- V3PdSb3 [Cm, No. 8]: r²SCAN+rVV10 magnetic moment per atom 0.00 μB/atom
- AgAuIn2O4 [P-6m2, No. 187], holes: HSE06 + spin-orbit coupling S at carrier concentration 1e+18 cm⁻³ and T = 900 K -45 μV K⁻¹, S at carrier concentration 1e+19 cm⁻³ and T = 900 K 283 μV K⁻¹, S at carrier concentration 1e+20 cm⁻³ and T = 900 K 368 μV K⁻¹, S at carrier concentration 1e+21 cm⁻³ and T = 900 K 173 μV K⁻¹
- VB2 on ZnO(0001): r²SCAN with HSE06 band edges (remark: this method failed its lab check) n-type Schottky barrier -0.10 eV, p-type Schottky barrier 2.60 eV
- Mn2Si4O11 [P-1, No. 2]: r²SCAN+U+rVV10 formation energy from the elements -2.66 eV atom⁻¹
- Ni11Ir [P4/nmm, No. 129]: r2SCAN (remark: the magnetic order is undecided) magnetic moment per atom 0.70 μB/atom
- BaPdAl [P4/nmm]: r²SCAN+rVV10 imaginary part of the interband dielectric function at 0.5 eV 55, imaginary part of the interband dielectric function at 0.75 eV 38, imaginary part of the interband dielectric function at 1 eV 22, imaginary part of the interband dielectric function at 1.25 eV 22, imaginary part of the interband dielectric function at 1.5 eV 20, imaginary part of the interband dielectric function at 2 eV 12
- ZnBe3Se4 [P-43m, No. 215], holes: HSE06 + spin-orbit coupling peak τ-scaled power factor σS²/τ at 600 K under the constraint abs(S) ≥ 100 μV K⁻¹ 25 ×10¹⁰ W/(m K² s)
- Li2CaPuO6 [R-3, No. 148]: r2SCAN V/N 12.7 Å^3/atom
- PdAu2Zn2 [R-3m, No. 166]: r2SCAN unscreened plasma frequency 6.9 eV, rms Fermi velocity √⟨v_F²⟩ 1.19 ×10⁶ m/s, total density of states at EF (spin up + spin down) 0.20 per eV per atom, EPC constant λ 0.31, λtr 0.36, phonon energy at 50% of the integrated transport EPC strength λtr 5.5 meV
- thulium(III) telluride [Fddd, No. 70]: r²SCAN+rVV10 energy separation between the two highest valence bands 0.00 eV
- cesium fluorosulfate [P21/c, No. 14]: r2SCAN electron polaron coupling constant α 4.95, polaron binding energy for electrons 128 meV, electron polaron effective mass 2.0 m_e, average energy of the polar longitudinal-optic modes 24 meV
- Sc2Co3Cu [R-3m]: r²SCAN + spin-orbit coupling local orbital moment on Sc for spin quantisation along the c axis -0.004 Bohr magnetons, local orbital moment on Co for spin quantisation along the c axis 0.062 Bohr magnetons, μ_orb of Co (spins ∥ a) 0.059 Bohr magnetons
- Ca4Sb2S [I-42d, No. 122]: HSE06 + spin-orbit coupling σaa/τ at zero doping and T = 900 K 0.00026 ×10¹⁸ per Ω m s, σc/τ (undoped, 900 K) 0.00033 ×10¹⁸ per Ω m s
- PbBiSbO6 [P312, No. 149]: MACE-MPA-0 (machine-learned potential) formation energy from the elements -1.34 eV atom⁻¹
- ScPt2Si2 [P4/nmm, No. 129]: r2SCAN V/N 16.1 Å^3/atom
- NaTl3Se4 [P2/c], (10-1) surface: r²SCAN+rVV10 E_vac − EF 4.68 eV
- Co4NiPt [Pmn21, No. 31], 2 + 2 superlattice: PBEsol electronic DOS in a window of about ±0.4 eV centered on the Fermi energy 1.108 states/eV per atom, spin polarization near the Fermi level -56.53 %, largest atomic spin magnetic moment 1.688 Bohr magnetons
- Rb2Na4Co2O5 [P42/mnm, No. 136]: r²SCAN+U absolute value of eQV_zz/h at the cobalt nucleus 41.8 MHz, position of the highest-frequency peak in the cobalt NQR spectrum 8.52 MHz
- CoNi3GaGe3 [Pm, No. 6]: r2SCAN mass density 8.23 g cm⁻³, cohesive energy per atom 4.37 eV atom⁻¹, electronic density of states at the Fermi level N(EF) 0.307 per eV per atom
- Ca3Al2Ge3O12 [Ia-3d]: r2SCAN first moment of the normalized calcium partial phonon density of states 242 cm⁻¹, first moment of the normalized aluminum partial phonon density of states 396 cm⁻¹, first moment of the normalized germanium partial phonon density of states 306 cm⁻¹, first moment of the normalized oxygen partial phonon density of states 485 cm⁻¹
- Sr2NiB10 [Pbam, No. 55]: r2SCAN imaginary part of the interband dielectric function at 3 eV 7.5, imaginary part of the interband dielectric function at 5 eV 4.6
- ErPd2Si [Pnma, No. 62]: r2SCAN erbium 5d occupation number per atom 2.0, DOS-weighted average of E − EF over occupied Er 5d states -2.99 eV, palladium 4d occupation number per atom 9.3, DOS-weighted average of E − EF over occupied Pd 4d states -3.81 eV, silicon 3p occupation number per atom 3.0, DOS-weighted average of E − EF over occupied Si 3p states -3.70 eV
- P42/mnm MgF2(100) on Fm-3m LiBr(110), fit 2: r²SCAN+rVV10 with HSE06 band edges valence band step from LiBr to MgF2 -3.69 eV, conduction band step from LiBr to MgF2 -0.188 eV
- monolayer InSe on Ag(100): r²SCAN+rVV10 unrelaxed work of adhesion 0.590 J m-2, vertical distance between the monolayer and the surface 2.624 Å, WF of the contact 4.307 eV, E_vac(with sheet) − E_vac(without sheet) -0.073 eV